Calculated properties

Task: estimate the r2SCAN result for Pb₃Gd (No. 221).
Answer: density 11.22 g/cm^3, cohesive energy of the solid 3.50 eV atom⁻¹ and D(EF) 0.70 per eV per atom

Q: What does r2SCAN give for Li3CuMo2O8 (R-3m)?
A: The density is 4.45 g/cm^3, the decomposition energy ΔEd (compound minus competing phases) is 35 meV per atom and the cohesive energy of the solid is 5.10 eV atom⁻¹.

Task: estimate the PBE result for Mg₂SrBaGe₂ (No. 31).
Answer: density 4.20 g/cm^3, decomposition energy ΔEd (compound minus competing phases) 30 meV per atom, cohesive energy of the solid 2.84 eV atom⁻¹ and D(EF) 0.015 per eV per atom

Q: What does r2SCAN give for BaNi3V2O8(OH)2 (R-3m)?
A: The density is 4.64 g/cm^3, the decomposition energy ΔEd (compound minus competing phases) is -21 meV per atom and the cohesive energy of the solid is 5.29 eV atom⁻¹.

Task: estimate the r2SCAN result for LiNbO3-type magnesium metasilicate.
Answer: density 3.99 g/cm^3, decomposition energy ΔEd (compound minus competing phases) 217 meV per atom and cohesive energy of the solid 5.83 eV atom⁻¹
Experiment gives MgSiO3 (phase not stated) a density of 3.18 g/cm³ (given as specific gravity).

Task: estimate the r2SCAN result for Li2Ni2Si (I41/amd).
Answer: density 4.16 g/cm^3, cohesive energy of the solid 3.43 eV atom⁻¹ and D(EF) 0.477 per eV per atom

Q: What does r2SCAN give for CsP₃O₈ (No. 1)?
A: The density is 2.89 g/cm^3 and the cohesive energy of the solid is 5.06 eV atom⁻¹.

Q: What does r2SCAN give for Sn₇Pd₃Sb₂ (No. 156) (nonmagnetic calculation)?
A: The density is 7.86 g/cm^3, the cohesive energy of the solid is 3.57 eV atom⁻¹ and the D(EF) is 0.39 per eV per atom.